Calculated properties

With r²SCAN+rVV10, we obtain for a-Al-Mg-O-N (cation ratio Al:Mg = 90:10, N/(N+O) = 0.5) (remark: a learned potential made the glass) a Cahill-Watson-Pohl minimum thermal conductivity at T = 300 K of 1.5 W/m·K, a κ<sub>min</sub> (Cahill-Pohl, high-T limit) of 2.1 W/m·K, a P-wave velocity V<sub>P</sub> of 8.84 km/s and a transverse acoustic velocity of 4.94 km/s.
Calculations on Bi4As2Se3S in Cm with r²SCAN yield a computed band gap of 0.40 eV.